hexagonal Ti3Ni2Zn3 (space group No. 189), on the lattice of Ti3Ni2Au3
functional: PBEsol+DMFT
γ_el: 20.544 mJ/(mol K²)

orthorhombic YNiIn2 (space group No. 63)
functional: r2SCAN
specific heat c at room temperature: 0.264 J g⁻¹ K⁻¹
electronic heat capacity: 1.2 J/(mol K)

EuMoO4F (space group P21/c)
functional: r2SCAN
constant-volume heat capacity at 50 K: 28.7 J/(mol K)
constant-volume heat capacity at 100 K: 68.6 J/(mol K)
constant-volume heat capacity at 200 K: 113.4 J/(mol K)
constant-volume heat capacity at 298 K: 135.1 J/(mol K)
constant-volume heat capacity at 600 K: 161.0 J/(mol K)
constant-volume heat capacity at 1000 K: 169.4 J/(mol K)

tetragonal ScHfCoZn (space group No. 99), (110) face, 6.7 Å film
functional: PBEsol+DMFT
γ_el: 8.580 mJ/(mol K²)